r²SCAN predicts that TiCoNi2 [P63/mmc] has a total spin moment of 0.86 μB per formula unit.